Rb2Hg2TeO6 (C2/m)
functional: r2SCAN
electron effective mass along the b axis: 0.30 mₑ
m$_e$* at 7° from a: 0.35 mₑ
electron effective mass m$_e$* at 7° from the (001) normal: 0.64 mₑ

MgSe$_2$O$_6$F$_2$ (P-3, #147)
functional: r2SCAN+rVV10
effective mass of electrons in the (001) plane: 0.66 mₑ
electron mass parallel to the c-axis: 0.83 mₑ

KTlPu2Cl8 (P2/m)
functional: r2SCAN+rVV10
electron effective mass along the a axis: 9.6 mₑ
electron effective mass along the b axis: 12 mₑ

Li2TaN2F (Pmmn)
functional: r2SCAN
electron effective mass along the b axis: 0.27 mₑ
electron effective mass along the a axis: 1.5 mₑ

Ag$_8$GeS$_6$ (Pna2$_1$, #33)
functional: r2SCAN
electron effective mass along the a axis: 0.20 mₑ
electron mass parallel to the c-axis: 0.22 mₑ
electron effective mass along the b axis: 0.24 mₑ

ErMgInS$_4$ (Imma, #74)
functional: r2SCAN
electron effective mass along the a axis: 0.20 mₑ
electron mass parallel to the c-axis: 0.23 mₑ
electron effective mass along the b axis: 0.25 mₑ

C$_{12}$H$_{16}$N$_3$O$_2$ (C2/c, #15)
functional: r2SCAN+rVV10
electron effective mass m* along a direction tilted 8° from the reciprocal axis a*: 14 mₑ
electron effective mass along the b axis: 16 mₑ
effective electron mass at 8° to the c direction: 36 mₑ

Ag$_6$ClF$_7$ (R3, #146)
functional: r2SCAN
effective mass of electrons in the (001) plane: 2.7 mₑ

C10H24Br2GeP2 (C2/c)
functional: r2SCAN+rVV10
electron mass 2° off the [10−1] direction: 3.3 mₑ
electron effective mass along the b axis: 4.6 mₑ
electron mass 11° off the [101] direction: 4.7 mₑ

Ga$_2$Te$_2$S (Cc, #9)
functional: r2SCAN+rVV10
electron effective mass along the b axis: 0.36 mₑ
electron effective mass m$_e$* at 14° from the (001) normal: 0.42 mₑ
m$_e$* at 14° from a: 0.72 mₑ

BiCuNiSe$_3$ (P2$_1$2$_1$2$_1$, #19)
functional: r2SCAN
electron effective mass along the b axis: 0.39 mₑ
electron effective mass along the a axis: 0.41 mₑ
electron mass parallel to the c-axis: 0.65 mₑ

K$_2$BaNpO$_5$ (Immm, #71)
functional: r2SCAN
electron effective mass along the a axis: 1.9 mₑ
electron effective mass along the b axis: 4.4 mₑ

LiYSiO$_4$ (Pnma, #62)
functional: r2SCAN
electron effective mass along the a axis: 0.59 mₑ
electron effective mass along the b axis: 0.62 mₑ
electron mass parallel to the c-axis: 0.63 mₑ

ZnIn$_2$Se$_2$S$_2$ (C2, #5)
functional: r2SCAN+rVV10
m$_e$* at 6° from a: 0.17 mₑ
electron effective mass m$_e$* at 6° from the (001) normal: 0.19 mₑ
electron effective mass along the b axis: 0.21 mₑ

Li$_2$V(CO$_3$)$_2$ (P2$_1$/c, #14)
functional: r2SCAN+U
electron effective mass m* along a direction tilted 18° from the reciprocal axis a*: 2.5 mₑ
electron effective mass along the b axis: 4.7 mₑ
effective electron mass at 18° to the c direction: 5.3 mₑ

K2SnCl6 (P21/c)
functional: r2SCAN+rVV10
electron effective mass along the b axis: 0.68 mₑ
electron effective mass perpendicular to the ab plane: 0.69 mₑ
electron effective mass along the a axis: 0.79 mₑ